First-principles data

compound & space group & functional & hull distance [meV atom⁻¹] & cohesive energy Ec [eV/atom] & mass per unit volume [g/cm^3] \\
\hline
triclinic ScPSe2S2 & P-1 & r²SCAN+rVV10 & 14 & 4.19 & 3.47 \\